Computed values

Calculations on NaCa2Se in P4/nmm, no. 129 with r2SCAN yield a conventional cell volume of 536.0 Å³, a number of atoms in the cell of 16 and a volume per atom of 33.50 Å³.

Calculations on AuInS2 in Pmn21, no. 31 with PBEsol yield a unit cell volume of 196.2 Å³ and a number of atoms in the cell of 8.

With PBE, we obtain for Zr2SiN4 in I-42d a unit cell volume of 358.5 Å³ and a number of formula units Z of 4.

With PBE, we obtain for KTiPBr2 in P-6m2 a volume of the conventional unit cell (Z = 1) of 145.1 Å³.

With r2SCAN, we obtain for RbBiMgPdO6 in P312, no. 149 a volume of the unit cell (Z = 1) of 171.5 Å³.

With r2SCAN, we obtain for Hf2NbV3Al3 in R-3m, no. 166 a unit cell volume (hexagonal axes) of 881.3 Å³, a number of formula units Z of 6 and a volume per atom of 16.32 Å³.

With r2SCAN, we obtain for HfGe3O8 in P2, no. 3 a unit cell volume (Z = 1) of 118.5 Å³.

With r2SCAN+rVV10, we obtain for MgNbO4 in P-1, no. 2 a unit cell volume of 147.2 Å³ and a number of formula units Z of 2.

Calculations on Ca3Zn3Sb4 in I-43d with r2SCAN yield a volume of the conventional unit cell of 984.8 Å³ and a number of atoms in the cell of 40.

With PET-OMat-S (machine-learned potential), we obtain for HfZrVRe3 in P63mc a volume of the unit cell (Z = 2) of 206.6 Å³.

Calculations on ThOBr in R-3m, no. 166 with r2SCAN+rVV10 yield a unit-cell volume (hexagonal axes, Z = 6) of 425.9 Å³.

With r2SCAN, we obtain for LiYH4 in P21/m, no. 11 a conventional cell volume of 108.0 Å³ and a number of atoms in the cell of 12.